Zn5Ca (P6/mmm) / r²SCAN / principal EFG component Vzz at the Ca site: 0.88 ×10²¹ V/m² / η of the EFG at Ca: 0.00 / magnitude of CQ(Ca): 0.870 MHz / highest pure quadrupole resonance frequency of calcium: 0.186 MHz
Y2CN2O2 (P63/mmc) / r²SCAN / formation energy from the elements: -2.43 eV atom⁻¹
okayamalite (Ca2SiB2O7), Ge_B / r²SCAN with HSE06 band edges / free-to-bound emission linewidth at 300 K (hole capture in charge state -1): 0.87 eV
Rh2ZnSe4 (Fd-3m), Zn_i, in the growth that favours it most / r²SCAN with HSE06 band edges (remark: further charges may be stable) / E_form (EF at midgap): 2.30 eV
Ti3Pb2O8 (C2/m), Pb_Ti, site 4h at 0 0.26 0.5 / r²SCAN+rVV10 with HSE06 band edges (remark: further charges may be stable) / ZPL for capture of a valence-band hole (initial charge state -1): 1.52 eV / E_rel (h⁺ capture at q = -1): 1.06 eV / mean phonon energy Eph for capture of a hole by the -1 charge state: 48 meV / lower limit of the Huang-Rhys parameter for hole capture at q = -1: 22.1 / classical barrier ΔEb for non-radiative hole capture in the -1 charge state: 0.05 eV
Pt2W (Cmcm) / r²SCAN / formation energy from the elements: -0.34 eV atom⁻¹
Al2Pd9Y (P4/mmm) / r²SCAN / mean Bader charge on yttrium atoms: 1.73 e / mean Bader charge on palladium atoms: -0.57 e / mean Bader charge on aluminum atoms: 1.70 e
EuMoO4F (P21/c), at 600 K / r²SCAN / κL,a: 1.3 W/m·K / LTC along the b-axis: 1.2 W/m·K / lattice thermal conductivity along [001]: 1.5 W/m·K
ordered Mg0.75Zn0.25Ag3 (P4/mmm) / r²SCAN / formation energy from the elements: -0.10 eV atom⁻¹
CmRhIr (Imma) / r²SCAN / real part ε1 of the complex permittivity for 633 nm light: -10 / dielectric loss factor ε″ at 633 nm wavelength: 31
LaAuIn6 (P4/mmm) / r²SCAN / real part ε1 of the complex permittivity for 633 nm light: -6.4 / dielectric loss factor ε″ at 633 nm wavelength: 30
Ga2Nb2Ti (P4/mbm) / r²SCAN / ε″ (interband, 0.5 eV): 40 / ε″ (interband, 0.75 eV): 30 / ε″ (interband, 1 eV): 25 / ε″ (interband, 1.25 eV): 23 / ε″ (interband, 1.5 eV): 21 / ε″ (interband, 2 eV): 17